First-principles data

ZrAu4 (I4/m) by r²SCAN → maximum ρλ over the transport axes 28.4 ×10⁻¹⁶ Ω m²
Ga₄AgPd₃La₂ (P4̄m2) by r²SCAN → maximum ρλ over the transport axes 26.4 ×10⁻¹⁶ Ω m²
BiAu₁₄Ag (P4/mmm) by r²SCAN → maximum ρλ over the transport axes 15.5 ×10⁻¹⁶ Ω m²
PtRh₃Mn (P2₁/m) by r²SCAN → maximum ρλ over the transport axes 16.9 ×10⁻¹⁶ Ω m²
Ga₅RuCo₄ (P4/mmm) by r²SCAN → maximum ρλ over the transport axes 30.2 ×10⁻¹⁶ Ω m²
FeV₄Ge₃ (I4/mcm) by r²SCAN → maximum ρλ over the transport axes 73.4 ×10⁻¹⁶ Ω m², spin polarization of the current -33 %
AlNbRu₂ (P4/mmm) by r²SCAN → maximum ρλ over the transport axes 38.5 ×10⁻¹⁶ Ω m²
FeB2 (Pmmn) by r²SCAN → maximum ρλ over the transport axes 47.0 ×10⁻¹⁶ Ω m²
MnCeSi₂ (Cmcm) by r²SCAN → maximum ρλ over the transport axes 41.8 ×10⁻¹⁶ Ω m²
InCu₂Ca (Pmma) by r²SCAN → maximum ρλ over the transport axes 17.2 ×10⁻¹⁶ Ω m²
Ga₃Pt₄ScBa₂ (P4̄m2) by r²SCAN → maximum ρλ over the transport axes 49.5 ×10⁻¹⁶ Ω m²
Ca2Cu4GeSi (P-3m1) by r²SCAN → maximum ρλ over the transport axes 30.7 ×10⁻¹⁶ Ω m²
Sn₃NiCa (Cmmm) by r²SCAN → maximum ρλ over the transport axes 57.3 ×10⁻¹⁶ Ω m²
Ga₂AgLa₄ (R3̄m) by r²SCAN → maximum ρλ over the transport axes 28.4 ×10⁻¹⁶ Ω m², spin polarization of the current 31 %
Co₅Mn (C2/m) by r²SCAN → maximum ρλ over the transport axes 9.28 ×10⁻¹⁶ Ω m², spin polarization of the current 60 %
Ga₃NiLa₃Ge₂ (P6̄2m) by r²SCAN → maximum ρλ over the transport axes 25.5 ×10⁻¹⁶ Ω m²
Sn₂Pd₄Mg (R3̄m) by r²SCAN → maximum ρλ over the transport axes 11.5 ×10⁻¹⁶ Ω m²
Rh₆MgSb₄ (P6̄m2) by r²SCAN → maximum ρλ over the transport axes 25.6 ×10⁻¹⁶ Ω m²
Ni₇Mg₂Ca₃ (R3̄m) by r²SCAN → maximum ρλ over the transport axes 24.1 ×10⁻¹⁶ Ω m²
BaAu4Al (C2/m) by r²SCAN → maximum ρλ over the transport axes 25.6 ×10⁻¹⁶ Ω m²
Ga₃MnY₃Ge₂ (P6̄2m) by r²SCAN → maximum ρλ over the transport axes 38.1 ×10⁻¹⁶ Ω m²
BiTi₂Hf (P4/mmm) by r²SCAN → maximum ρλ over the transport axes 22.3 ×10⁻¹⁶ Ω m²
Co₂MoTa₃ (Fmm2) by r²SCAN → maximum ρλ over the transport axes 15.7 ×10⁻¹⁶ Ω m²
Rh₄NiFe₃ (Pmmm) by r²SCAN → maximum ρλ over the transport axes 14.5 ×10⁻¹⁶ Ω m², spin polarization of the current 67 %
Al₃ZrSc₁₂ (P4/mmm) by r²SCAN → maximum ρλ over the transport axes 42.2 ×10⁻¹⁶ Ω m², spin polarization of the current 10 %
Au4GaBi (C2/m) by r²SCAN → maximum ρλ over the transport axes 29.9 ×10⁻¹⁶ Ω m²
InIrBa₂ (Cm) by r2SCAN+rVV10 → maximum ρλ over the transport axes 38.4 ×10⁻¹⁶ Ω m², spin polarization of the current -4 %
AuPd₄Mg₂Te (R3̄m) by r²SCAN → maximum ρλ over the transport axes 23.1 ×10⁻¹⁶ Ω m²
Au₂PdLa₂ (C2/m) by r²SCAN → maximum ρλ over the transport axes 33.5 ×10⁻¹⁶ Ω m²
Rh₂TaSc (P4/mmm) by r²SCAN → maximum ρλ over the transport axes 9.39 ×10⁻¹⁶ Ω m²
CoNiS₄ (P2/m) by r2SCAN+rVV10 → maximum ρλ over the transport axes 33.7 ×10⁻¹⁶ Ω m²
InPd₅As (P4/mmm) by r²SCAN → maximum ρλ over the transport axes 38.3 ×10⁻¹⁶ Ω m²